K2PbSnAs2 (P3m1), (11-20) surface, 10.5 Å film; HSE; calculated E_gap: 0.86 eV
InAl4BAs6 (P3m1); PET-MAD-S 1.6 (machine-learned potential); second-order elastic constant C44: 34.65 GPa; Hill-averaged Poisson ratio: 0.268; empirically estimated Vickers hardness: 5.810 GPa; aggregate compressional wave velocity VP: 5.347 km/s; polycrystalline shear wave velocity: 3.011 km/s; elastic Debye temperature θD: 354.5 K
rhombohedral PtNiO3 (R-3, no. 148); r²SCAN; maximum local moment m_max: 1.59 μ_B; μ0M: 0.00 T; energy gain of the FM state over the most stable alternative spin configuration: -6 meV per magnetic atom
monoclinic PbBaO2 (P21/c, no. 14); r²SCAN; EFG Vzz (Ba): 6.89 ×10²¹ V/m²; (Vxx − Vyy)/Vzz at the Ba site: 0.25; absolute value of eQV_zz/h at the barium nucleus: 39.3 MHz; position of the highest-frequency peak in the barium NQR spectrum: 19.9 MHz; EFG Vzz (Pb): -34.0 ×10²¹ V/m²; (Vxx − Vyy)/Vzz at the Pb site: 0.38
tetragonal Zn5AuPt4 (P4/mmm, no. 123); r²SCAN (remark: metallic, and in good metals electrons carry most of the heat); K/G: 3.11; longitudinal sound velocity: 4.13 km/s; shear sound velocity: 1.96 km/s; average acoustic velocity: 2.20 km/s; Debye temperature TD: 269 K; minimum lattice contribution to the thermal conductivity: 0.75 W/m-K
triclinic KLiCa2Mn2V4P6O24 (P1, no. 1); r2SCAN+U; formation energy from the elements: -2.63 eV atom⁻¹
monoclinic VZrO4 (P21/c, no. 14); r2SCAN+U; elastic constant C44: 144 GPa; elastic constant C55: 93.0 GPa; elastic constant C66: 183 GPa; elastic constant C15: 40.1 GPa; elastic constant C25: -6.2 GPa; elastic constant C35: 15.9 GPa
C9H12Br2CuN4O3 (P-1); r2SCAN+rVV10; EFG Vzz (Cu): -12.4 ×10²¹ V/m²; (Vxx − Vyy)/Vzz at the Cu site: 0.86; absolute value of eQV_zz/h at the copper nucleus: 65.8 MHz; position of the highest-frequency peak in the copper NQR spectrum: 36.8 MHz
monoclinic TlZnPO4 (thallium zinc phosphate) (P21, no. 4); r2SCAN shifted to the HSE06 gap; real part of the refractive index for E ∥ b at 589 nm: 1.83; refractive index (589 nm, nearly ⊥ bc plane): 1.84; principal refractive index at 589 nm (axis inclined 3° to c): 1.84
orthorhombic MoV2Nb3 (Cmmm, no. 65); r²SCAN; plasma energy ħω_p: 2.88 eV; root mean square (RMS) electron velocity on the Fermi surface: 2.43 ×10⁵ m/s; resistivity–mean free path product (ρλ): 16.7 ×10⁻¹⁶ Ω m²; lowest plasma frequency ωp: 2.59 eV; maximum plasma energy ħω_p: 3.39 eV; ρλ along the most favorable axis: 13.0 ×10⁻¹⁶ Ω m²
monoclinic Ga2SrGe2O8 (P21/c, no. 14), vacancy on the Ge sublattice (VGe), crystallographic site 4e, x/a = 0.44, y/b = 0.7, z/c = 0.06; r2SCAN with HSE06 band edges (remark: further charges may be stable); (+3/+2) defect level above the top of the valence band: 0.92 eV; (+3/+2) defect level below the bottom of the conduction band: 4.22 eV; (+2/+1) defect level above the top of the valence band: 0.96 eV; (+2/+1) defect level below the bottom of the conduction band: 4.18 eV; (+1/0) defect level above the top of the valence band: 1.94 eV; (+1/0) defect level below the bottom of the conduction band: 3.21 eV
triclinic C14H11ClN4O2S (P-1, no. 2); r2SCAN+rVV10; formation energy relative to the convex hull: 272 meV atom⁻¹; cohesive energy per atom: 5.05 eV atom⁻¹; calculated density: 1.64 g/cm^3
tetragonal Au2Sr4BaO8 (I4/mmm, no. 139); r²SCAN; one-dimensional r.m.s. amplitude of vibration of barium atoms at 0 K: 0.037 Å; one-dimensional r.m.s. amplitude of vibration of strontium atoms at 0 K: 0.042 Å; one-dimensional r.m.s. amplitude of vibration of gold atoms at 0 K: 0.029 Å; one-dimensional r.m.s. amplitude of vibration of oxygen atoms at 0 K: 0.059 Å
CdSnP2 (110) [I-42d] on AlAs (110) [F-43m]; r2SCAN+rVV10 (remark: not checked against measurements); valence band lineup (film measured from the substrate): 0.22 eV; conduction band lineup (film measured from the substrate): -0.61 eV
monoclinic Al2Mg3N4 (C2/c, no. 15); r²SCAN; atomic volume: 10.8 Å^3/atom
K2NaTlBr4 (P2/m); r2SCAN+rVV10; mean K Bader volume: 21.8 Å^3; mean Na Bader volume: 10.7 Å^3; mean Tl Bader volume: 31.9 Å^3; mean Br Bader volume: 44.8 Å^3
orthorhombic MgNa2SiO4 (Pna21, no. 33); r²SCAN; specific heat cv at 298 K: 0.887 J g⁻¹ K⁻¹
triclinic La4Se7S (P1, no. 1); HSE; calculated E_gap: 0.55 eV
SrHfO3 (010) [Pnma] contacted by Pt (100) [Fm-3m]; r2SCAN+rVV10 with HSE06 band edges (remark: this method failed a lab check: a barrier's change between two metals on one substrate); electron barrier height: 3.23 eV; hole barrier height: 2.51 eV
tetragonal TiRb2Cl4Br2 (I4/mmm, no. 139), (001) biaxial strain, ε = +1.6%; GGA-PBEsol (remark: without LO-TO splitting); highest phonon wavenumber at q = 0 (without LO–TO splitting): 328 cm⁻¹
orthorhombic Ga2Lu (Imma, no. 74); r²SCAN; mean Lu Bader volume: 15.9 Å^3; mean Ga Bader volume: 20.4 Å^3
Pd2AuF8 (C2/m); r2SCAN shifted to the HSE06 gap; calculated energy difference ΔE (absorption onset minus band gap): 0.05 eV; energy at which direct absorption first reaches 10 per micrometre: 2.14 eV; direct-transition absorption coefficient α(589 nm): 0.00 per μm; theoretical maximum power conversion efficiency of a 0.5 μm thick solar cell from direct absorption: 19.8 %
hexagonal Al3Hf2C4 (P63/mmc, no. 194); r²SCAN; real relative permittivity (n² − k²) at 633 nm: 12; imaginary relative permittivity (2nk) at 633 nm: 5.0
orthorhombic Zn2NiMgSr (Imm2, no. 44); r²SCAN; CIE L*: 86; color coordinate a*: -1; b*: 2; CIE 1976 a,b chroma: 2